Computed values

compound, symmetry, method, remark, result, observed
alpha-Ti, -, PBEsol, -, mean linear thermal expansion coefficient at 300 K 7.476 10⁻⁶/K; mean Grüneisen parameter at 300 K 1.112; heat capacity at constant pressure at 300 K 24.31 J/(mol K); entropy at 298.15 K 31.74 J/(mol K), "linear thermal expansion coefficient 8.41 10⁻⁶/K (293 K, 99.9% Ti), Grüneisen parameter 1.18, heat capacity 25 J/(mol K) (α (hcp), 298 K), standard entropy 30.5 J/(mol K) (298 K)"
Co4RhNb, F-43m, PBEsol+DMFT, -, electronic heat capacity coefficient γ 75.54 mJ/(mol K²), -
Si0.59Al0.41O0.735N0.706 glass, -, r2SCAN+rVV10, a learned potential made the glass, vibrational entropy at 300 K 1.43 k_B per atom; zero-point energy 103 meV/atom, -
Zn3RhMg2, R-3m, r²SCAN, -, energy above hull 0.0 meV/atom; cohesive energy 2.61 eV/atom; states at Fermi level 0.38 per eV per atom; unenhanced Sommerfeld coefficient 5.40 mJ/(mol K²); density 6.15 g/cm³, -
Sn2Pt9Hf, P4/mmm, r²SCAN, -, energy above hull 0.0 meV/atom; cohesive energy 5.99 eV/atom; states at Fermi level 0.27 per eV per atom; unenhanced Sommerfeld coefficient 7.6 mJ/(mol K²); density 18.5 g/cm³; formation energy with spin-orbit coupling -0.616 eV/atom, -
PtRh5Ni2, I4/mmm, r²SCAN, -, energy above hull 34 meV/atom; cohesive energy 5.28 eV/atom; states at Fermi level 0.97 per eV per atom; unenhanced Sommerfeld coefficient 18.24 mJ/(mol K²); density 12.87 g/cm³; formation energy with spin-orbit coupling -0.006 eV/atom, -
Si0.95Al0.05O0.907N0.712 glass, -, r2SCAN+rVV10, a learned potential made the glass, vibrational entropy at 300 K 1.42 k_B per atom; zero-point energy 107 meV/atom, -
SnPdPu, P6_3/mmc, r²SCAN, -, energy above hull 40 meV/atom; cohesive energy 4.24 eV/atom; states at Fermi level 0.59 per eV per atom; unenhanced Sommerfeld coefficient 4.20 mJ/(mol K²); density 12.13 g/cm³; formation energy with spin-orbit coupling -0.692 eV/atom, -